r2SCAN run on YGeH (space group Cmcm) finished: ρ = 5.77 g/cm^3, energy relative to competing phases = -37 meV per atom, atomization energy per atom = 4.26 eV per atom, N(EF) = 0.17 per eV per atom
r2SCAN run on Ga4Al3 (space group P63/m) finished: ε″ (interband, 0.5 eV) = 247, ε″ (interband, 0.75 eV) = 125, ε″ (interband, 1 eV) = 95, ε″ (interband, 1.25 eV) = 77, ε″ (interband, 1.5 eV) = 54, ε″ (interband, 2 eV) = 25
r2SCAN run on La2MnAgN (space group P4/mmm) finished: magnetic moment per atom = 0.00 μ_B/atom
HSE06 run on Rb2CaNpTe4 (space group P2/m) finished: theoretical band gap = 1.13 eV
r2SCAN run on Cs2AgGeBr5Cl (space group I4mm) finished: ρ = 4.632 g/cm^3, average nearest-neighbor distance = 2.863 Å, unit-cell parameter a = 7.695 Å, cell length c = 10.67 Å, Ge-site bond length averaged over the 6 nearest neighbours = 2.634 Å
r2SCAN run on CaNi2Rh3 (space group P6/mmm) finished: worst-axis resistivity scaling figure of merit ρ0 × λ = 9.23 ×10⁻¹⁶ Ω m²
r2SCAN+rVV10 run on amorphous HfAlLaON (29.2 at.% Hf, 5 at.% Al, 4.2 at.% La, 40.7 at.% O and 21 at.% N) (remark: a learned potential made the glass) finished: mass density = 8.683 g/cm^3, E = 141.162 GPa, mean number of nearest neighbours around a cation = 5.849, avg. bond length = 2.152 Å, ΔEf = -2.942 eV per atom
PBEsol+DMFT run on CrIrPt2 (space group P4/mmm), Ga substitutional on Pt, 1 out of 16 finished: maximum PM-phase persistent d-shell moment = 2.895 μB, max. d-shell μ_inst = 3.321 μB
r2SCAN + SOC run on Y3BiO6 (space group Cmc21) finished: undoped a-axis Seebeck coefficient at 900 K = -955 μV/K, undoped thermopower at 900 K with ∇T along b = -804 μV/K, intrinsic Scc(900 K) = 67 μV/K
r2SCAN run on HfCuIn (space group P63mc) finished: mean atoms-in-molecules (AIM) charge on Hf = 1.43 e, mean atoms-in-molecules (AIM) charge on Cu = -0.83 e, mean atoms-in-molecules (AIM) charge on In = -0.60 e
r2SCAN run on VMo5Si2 (space group P-4m2) finished: formation energy per atom = -0.40 eV per atom
EAM (force field) run on FeCoPt6Ni6 (space group Cm) finished: cell volume per atom = 12.6 Å³/atom
r2SCAN run on BaZn2 (space group C2/m) finished: cell volume per atom = 28.2 Å³/atom
r2SCAN run on CaFeN (space group P42/mmc) finished: ρ = 3.90 g/cm^3, energy relative to competing phases = 32 meV per atom, N(EF) = 0.01 per eV per atom
r2SCAN+rVV10 run on AgZr2(PO4)3 (space group R-3c) finished: ρ = 3.71 g/cm^3, energy relative to competing phases = -16 meV per atom, atomization energy per atom = 6.10 eV per atom
r2SCAN run on SrP4 (space group P21/c) finished: Sr-site bond length averaged over the 6 nearest neighbours = 3.129 Å
r2SCAN run on CoRhGa6 (space group Cmmm) finished: cell volume per atom = 16.3 Å³/atom
PBEsol run on CdAlInSeTe3 (space group P1) finished: K0 = 29 GPa
BEEF-vdW run on Rb2BeO2 (space group I4/mmm) finished: lowest q = 0 optical phonon frequency ν_opt (minus sign if imaginary) = 60.09 cm^-1
r2SCAN+rVV10 with HSE06 band edges run on KBr(100) on BaAgSb(10-10) finished: valence band lineup (film measured from the substrate) = -5.01 eV, conduction band lineup (film measured from the substrate) = 0.152 eV
r2SCAN run on Y4ON3(210) surface (space group Pm-3m), terminated by Y2N2 over Y2ON and, on the other side, terminated by Y2ON over Y2N2 finished: surface energy averaged over both terminations = 1.77 J/m2, average tensile surface stress (τ11 + τ22)/2 = 1.2 N/m
PET-MAD-S 1.6+D3(BJ) (machine-learned potential) run on 2H-WS2 (space group P63/mmc), +6.75% shear strain between [0001] and [1-100] finished: lowest q = 0 optical phonon frequency ν_opt (minus sign if imaginary) = 16.58 cm^-1
r2SCAN run on MoPt9Cu2 (space group P4/mmm) finished: Mo-site Vzz = 2.22 ×10²¹ V/m², ηQ(Mo) = 0.00, size of the Mo NMR quadrupolar coupling CQ = 1.18 MHz, position of the highest-frequency peak in the molybdenum NQR spectrum = 0.354 MHz, Cu-site Vzz = 0.61 ×10²¹ V/m², ηQ(Cu) = 0.00
r2SCAN run on MoMn2GeN (space group P4/mmm) finished: formation energy per atom = -0.27 eV per atom